Simulation summary

| Crystal | Symmetry | System | Method | Remark | Result |
|---|---|---|---|---|---|
| AgInGa4Te8 | C2 | - | r²SCAN+rVV10 and r²SCAN | - | ν of the strongest IR band 162 cm⁻¹; intensity of the strongest infrared line 356 km/mol; summed IR intensity ΣI_IR 2005 km/mol; maximum polar-mode LO frequency ωLO 232 cm⁻¹ |
| Sr6Ge2N | P21/c | - | r²SCAN | metallic, and in good metals electrons carry most of the heat | bulk modulus divided by modulus of rigidity 1.40; longitudinal speed of sound 3.60 km/s; transverse elastic wave velocity vt 2.18 km/s; average speed of sound 2.41 km/s; θ_Debye 225 K; minimum lattice thermal conductivity κ_min 0.44 W/(m·K) |
| LaNb2N4 | Cmcm | - | r²SCAN | - | first-neighbor distance r(Nb–N) 2.05 Å; first-neighbor distance r(La–N) 2.52 Å |
| FeMg2O6Ru | R3 | neutral ruthenium antisite on the iron site, 40-atom host supercell, chemical potentials taken from the elemental phases | r²SCAN | doubtful: the cells may be in different spin or electronic states, so their differences needn't come from the stated change | defect formation energy 0.71 eV |
| Au2MgZn4 | R-3m | - | r²SCAN | - | volume per atom 16.6 Å³ per atom |
| ordered CuAlS1.5Te0.5 | C2 | +1.5% biaxial strain parallel to (100) | GGA-PBEsol | - | lowest q = 0 optical phonon frequency ν_opt (minus sign if imaginary) 69.19 cm⁻¹ |
| BiCsHg3 | Cmcm | (130) surface plane | r²SCAN+rVV10 | - | surface energy γ 0.41 J/m^2 |
| Cu3In2Ni | P-3m1 | - | SCAN+rVV10 | - | average DOS within approximately ±0.2 eV of the Fermi level 0.297 states/eV per atom |
| NbNi4Pt | F-43m | - | r²SCAN | - | ε″ (interband, 3 eV) 18; ε″ (interband, 5 eV) 7.5 |
| CoPd8Zn2 | C2/m | - | r²SCAN | - | volume per atom 14.4 Å³ per atom |
| Sc2GaVO6 | R3 | - | r²SCAN+U | - | electron occupation of the 3d subshell per vanadium atom 3.1; centre of gravity of the occupied V 3d states with respect to the top of the valence band -2.21 eV; electron occupation of the 2p subshell per oxygen atom 5.0; centre of gravity of the occupied O 2p states with respect to the top of the valence band -3.90 eV |
| bilayer with In2Se3-oct on top of HgI2 | - | - | r²SCAN+rVV10 | - | areal binding energy 9.45 meV Å⁻²; interlayer distance 3.56 Å; interface dipole (ID) 0.0618 eV |
| 4H-CSi | - | gallium dopant on a silicon site next to a magnesium dopant on a silicon site | HSE | - | total magnetic moment in charge state 0 3 μ_B; total magnetic moment in charge state -2 1 μ_B; total magnetic moment in charge state -3 0 μ_B |
| Y4PdAu3 | Pmm2 | - | r²SCAN | - | first-neighbor distance r(Y–Pd) 2.92 Å; first-neighbor distance r(Pd–Au) 2.95 Å; first-neighbor distance r(Y–Au) 2.97 Å |
| BaIr2In9 | P6/mmm | - | r²SCAN | - | EFG Vzz (Ba) -0.65 ×10²¹ V/m²; EFG asymmetry parameter η at the Ba site 0.00; magnitude of e²qQ/h at the Ba site 3.72 MHz; highest ν_NQR(Ba) 1.86 MHz |
| CoCu6O8 | Fm-3m | - | r²SCAN+U | - | crystallographic density Dx 5.18 g/cm^3 |